Al2PTi6 [P-62m], point defect V_Ti^{×} (13-fold site), supercell of 54 atoms / optB86b-vdW / density of states within about 0.4 eV of the Fermi energy 1.028 states/eV per atom
MgPdPtTi [F-43m] / rev-vdW-DF2 / density of states within about 0.4 eV of the Fermi energy 0.808 states/eV per atom
Ba2Ga4SnZn3 [P-4m2], point defect V_Ga^{×} (site 2 of 3), supercell of 30 atoms / SOGGA / density of states within about 0.4 eV of the Fermi energy 0.368 states/eV per atom
Ca2Cu4Si3P [P4mm] / DFT-LDA / density of states within about 0.4 eV of the Fermi energy 0.262 states/eV per atom
W3P2N [R32] / r2SCAN meta-GGA / density of states within about 0.4 eV of the Fermi energy 0.484 states/eV per atom / Hill-averaged shear modulus G_H 110.0 GPa / Young's modulus (Voigt–Reuss–Hill average) 291.9 GPa / highest Gamma-point phonon wavenumber of the calculated cell 444.9 cm-1 / mixing energy relative to WN and WP in the P-6m2 structure 230.1 meV/atom / Hill-averaged Poisson ratio 0.327
Ir6Sn2GeB6 [Fmmm] / DFT (PBEsol) / density of states within about 0.4 eV of the Fermi energy 0.330 states/eV per atom / mixing energy relative to Ir2GeB2 and Ir2SnB2 in the I4/mmm structure 10.28 meV/atom
CaLa2Zn [P4/mmm] / r2SCAN meta-GGA / density of states within about 0.4 eV of the Fermi energy 1.149 states/eV per atom
Hf2Se4SnTe2 [P3m1] / r²SCAN-L / density of states within about 0.4 eV of the Fermi energy 0.175 states/eV per atom
AlMg3Pd4 [P4/mmm], ordered P4/mmm structure with 50% unlike-atom pairs / mBEEF / density of states within about 0.4 eV of the Fermi energy 0.350 states/eV per atom / energy relative to the ordered Im-3m structure -5.365 meV/atom
MoNb3 [P4/mmm], point defect V_Nb^{×} (next to 8 Nb), supercell of 32 atoms / HSE06 hybrid DFT / density of states within about 0.4 eV of the Fermi energy 0.873 states/eV per atom
NZnZr2 [C2/m] / DFT (PBEsol) / density of states within about 0.4 eV of the Fermi energy 0.499 states/eV per atom / highest Gamma-point phonon wavenumber of the calculated cell 526.3 cm-1
Ag2Pd2AuSn [P1] / MS-B86bl / density of states within about 0.4 eV of the Fermi energy 0.331 states/eV per atom / mixing energy relative to Ag4AuSn and Pd4AuSn in the C2 structure -23.14 meV/atom
Ge2Nb2W [P4/mbm] / rev-vdW-DF2 / density of states within about 0.4 eV of the Fermi energy 0.614 states/eV per atom
Ni5Pd [P-62m], point defect Ag_Ni (next to 9 Ni and 3 Pd), 1 in every 30 substituted / r2SCAN meta-GGA / density of states within about 0.4 eV of the Fermi energy 1.297 states/eV per atom / degree of spin polarisation around E_F -78.26 % / net spin magnetic moment per cell 22.76 μB / maximum site-projected spin moment 0.827 μB
SrNiSi2 [C2/m] / r2SCAN meta-GGA / density of states within about 0.4 eV of the Fermi energy 0.341 states/eV per atom
BSe4Y5 [I4/m], point defect V_B^{×}, supercell of 40 atoms / r²SCAN+SOC / density of states within about 0.4 eV of the Fermi energy 0.349 states/eV per atom